Calculated properties

| Crystal | Space group | Functional | Result |
|---|---|---|---|
| monoclinic Fr2Na3Br5 | C2/m, No. 12 | PET-MAD-S 1.6 (machine-learned potential) | cell volume V (20 atoms) 724.2 Å³; volume per atom 36.21 Å³ |
| PbRuO3 | Imma | PBEsol | cell volume V 241.4 Å³; number of atoms in the cell 20 |
| lorándite TlAsS2 | - | r2SCAN+D4 | cell volume V (Z = 8) 849.9 Å³ |
| orthorhombic MnFePt6Ni | Fmm2, No. 42 | r²SCAN | cell volume V (Z = 4) 517.3 Å³; volume per atom 14.37 Å³ |
| rhombohedral LiBeB3N4 | R3m, No. 160 | PBE | cell volume V (hexagonal axes) 278.6 Å³; number of formula units Z 3 |
| tetragonal BaSrTe2 | P4/mmm, No. 123 | MACE-MPA-0 (machine-learned potential) | cell volume V 165.4 Å³; number of formula units Z 1; volume per atom 41.34 Å³ |
| IrIn6 | P4/mmm | HSE06 | cell volume V 168.4 Å³; number of formula units Z 1 |
| rhombohedral SrNiCl6 | R-3m, No. 166 | r2SCANh | cell volume V (hexagonal axes) 590.0 Å³; number of atoms in the cell 24 |
| hexagonal YNi2Ga | P63/mmc, No. 194 | PBEsol | cell volume V (Z = 2) 127.2 Å³ |
| cubic GdIn3 | Pm-3m, No. 221 | r2SCAN+D3 | cell volume V (4 atoms) 97.24 Å³ |
| orthorhombic Ta4NbMo2 | Cmmm, No. 65 | PBEsol | cell volume V 243.5 Å³; number of formula units Z 2; volume per atom 17.40 Å³ |
| Li2Al2Se3Te | C2 | PET-MAD-S 1.6+D3(BJ) (machine-learned potential) | cell volume V 387.9 Å³; number of atoms in the cell 16 |